* LuPdGe (space group Imm2): DFT (r2SCAN) electron occupation of the 5d subshell per lutetium atom 2.1, occupied Lu 5d band centre relative to E$_{F}$ -3.03 eV, electron occupation of the 4f subshell per lutetium atom 14, occupied Lu 4f band centre relative to E$_{F}$ -5.18 eV, electron occupation of the 4d subshell per palladium atom 9.2, occupied Pd 4d band centre relative to E$_{F}$ -3.71 eV
* Sc$_{2}$Co$_{2}$Si$_{2}$C (space group No. 12): DFT (r2SCAN) density of states at the Fermi level 0.56 per eV per atom
* La$_{3}$CoSi$_{2}$ (space group No. 62): DFT (r2SCAN) ρ 5.78 g/cm3, decomposition energy (negative if stable) 29 meV atom⁻¹, crystal binding energy relative to isolated atoms 4.90 eV atom⁻¹, density of states at the Fermi energy 0.37 per eV per atom
* C$_{14}$H$_{22}$N$_{8}$O$_{12}$ (space group No. 2): r2SCAN+rVV10 electron occupation of the 2p subshell per nitrogen atom 2.7, nitrogen 2p band centre (filled states only, valence band top at zero) -7.35 eV
* C21H25NO6 (space group P1): r2SCAN + SOC valence-band spin splitting 0.00 meV, spin splitting of the conduction band 0.00 meV
* ZrF4 (space group P21/c), (001) surface, 3.8 Å film: DFT (r2SCAN) surface electron affinity 5.24 eV
* chromium tantalate (space group No. 13): PBEsol+U, of the electrons alone, at long wavelengths refractive index n 2.468, optical anisotropy Δn 0.084
* SrMgPdGe2 (space group I-4m2): DFT (r2SCAN) C$_{11}$ 125 GPa, C$_{12}$ 35.1 GPa, C$_{13}$ 48.6 GPa, C$_{33}$ 140 GPa, C$_{44}$ 51.2 GPa, C$_{66}$ 37.2 GPa
* RuPtGa$_{2}$ (space group No. 123): DFT (r2SCAN) C$_{11}$ 311 GPa, C$_{12}$ 160 GPa, C$_{13}$ 175 GPa, C$_{33}$ 280 GPa, C$_{44}$ 69.9 GPa, C$_{66}$ 112 GPa
* ZnBe$_{2}$Se$_{3}$ (space group No. 9), holes: r2SCAN + SOC peak relaxation-time-normalized power factor at 600 K with S at least 100 μV K⁻¹ in absolute value 26 ×10¹⁰ W/(m K² s)
* B-tantala (space group No. 15), Fe incorporated on the Ta sublattice: r2SCAN with HSE06 band edges spectral width of the emission at T = 300 K (e⁻ capture, initial q = -1) 0.79 eV
* BiTiRuO$_{6}$ (space group No. 149): DFT (r2SCAN) DOS effective mass m$_{d}$* of the conduction band 3.6 m_e, N$_{C}$ (300 K) 1.7e+20 cm^-3, E(next same-spin CB) − E(lowest CB) 0.12 eV, effective mass of a hole (m*$_{h}$) 0.63 m_e, m$_{dh}$* 0.60 m_e, VB effective density of states at 300 K 1.2e+19 cm^-3
* Ti$_{2}$TeS$_{2}$ (space group No. 11): DFT (r2SCAN) plasma energy 0.40 eV, r.m.s. Fermi speed 1.53 ×10⁵ m/s, resistivity–mean free path product (ρλ) 551 ×10⁻¹⁶ Ω m², ω$_{p}$,min 0.35 eV, maximum plasma frequency 0.47 eV, product of bulk resistivity and mean free path (ρ$_{0λ}$) along the optimal axis 394 ×10⁻¹⁶ Ω m²
* CuIn4SnS8 (space group R3m): DFT (r2SCAN) C$_{11}$ 116 GPa, C$_{12}$ 56.2 GPa, C$_{13}$ 48.5 GPa, C$_{33}$ 107 GPa, C$_{44}$ 22.4 GPa, C$_{14}$ 11.2 GPa
* Ti$_{2}$RhGa (space group No. 123): DFT (r2SCAN) free-carrier plasma energy without interband screening 4.91 eV, minimum principal-axis bare plasma energy ħω_p,min 4.78 eV, lowest plasmon energy 15.33 eV, plasmonic figure of merit −ε′/ε″ at 633 nm 0.13, percentage of solar radiation absorbed by an opaque slab 37 %, fraction of daylight transmitted by a 10-nm-thick film 25 %
* Y$_{2}$Pt$_{3}$InSi$_{4}$ (space group No. 115): DFT (r2SCAN) calculated band gap 0.00 eV
* pyrochlore yttrium pyrogermanate (space group No. 227), temperature: 300, mass of: Y, mass: 22.0: Boltzmann equation in r2SCAN, with Y's mass set to 22 average lattice thermal conductivity at 300 K (BTE, r2SCAN) with the atomic mass of one element changed 8.50 W m-1 K-1, lattice thermal conductivity along the most conductive direction at 300 K (BTE, r2SCAN, atomic mass of one element changed) 8.50 W m-1 K-1, r2SCAN BTE phonon thermal conductivity κ$_{ph}$ in the direction of poorest heat conduction at 300 K, with one element assigned a different mass 8.50 W m-1 K-1, ratio of κ$_{ph}$ along the most conductive direction to that along the least conductive at 300 K with one element assigned a different mass (Boltzmann transport, r²SCAN meta-GGA) 1.00, isotopically pure average lattice thermal conductivity at 300 K (r2SCAN, BTE, one element's mass changed) 8.58 W m-1 K-1, r²SCAN BTE mode-averaged phonon linewidth normalized by frequency at 300 K with mass substitution on one element 1.93 %
* sodium yttrium carbonate (space group No. 15): r2SCAN shifted to the HSE06 gap optical absorption edge at 1 μm⁻¹ (direct transitions only) 7.02 eV, calculated optical absorption onset relative to E$_{g}$ 0.95 eV, optical absorption edge at 10 μm⁻¹ (direct transitions only) 7.76 eV, optical absorption coefficient for vertical transitions at a wavelength of 589 nm 0.00 per μm, ideal solar cell efficiency η (thickness L = 0.5 μm, direct absorption) 0.0 %
* Pd3InP (space group P1): DFT (r2SCAN) (remark: metallic, and in good metals electrons carry most of the heat) Pugh ratio (K/G) 4.28, longitudinal speed of sound 3.92 km s⁻¹, speed of sound (transverse waves) 1.65 km s⁻¹, average sound velocity 1.87 km s⁻¹, θ$_{D}$ 217 K, minimal lattice thermal conductivity (k$_{min}$) 0.61 W m-1 K-1
* monoclinic Hg₂I₆Rb₂Th (space group C2/m): r2SCAN+rVV10 minimum Th–I interatomic distance 3.07 Å, minimum Rb–I interatomic distance 3.63 Å, minimum Hg–I interatomic distance 3.72 Å
* NbTe2 (space group R-3c): r2SCAN+D4 B$_{0}$ 27 GPa
* ZrVCl$_{6}$ (space group No. 163): r2SCAN+U+rVV10 shifted to the HSE06 gap calculated optical absorption onset relative to E$_{g}$ 0.09 eV, optical absorption edge at 10 μm⁻¹ (direct transitions only) 2.83 eV, optical absorption coefficient for vertical transitions at a wavelength of 589 nm 0.00 per μm, ideal solar cell efficiency η (thickness L = 0.5 μm, direct absorption) 4.9 %
* ZnPb3S3Se (space group Pmmm): DFT (r2SCAN) atomic volume 25.0 Å^3/atom
* Ti$_{3}$MoN$_{4}$ (space group No. 221): DFT (r2SCAN) σ$_{abs}$/V for a small spherical nanoparticle in water at λ = 400–700 nm 39 μm²/μm³, σ$_{abs}$/V for a small spherical nanoparticle in water at λ = 700–1350 nm 1.9 μm²/μm³